{"formula": "BaCuGaSn2", "sg": "I4mm", "xc": "PET-OMat-S (machine-learned potential)", "cell volume per atom [Å³ per atom]": 25}
{"formula": "EuGeRuSi", "sg": "P21/m", "xc": "r²SCAN", "cell volume per atom [Å³ per atom]": 19}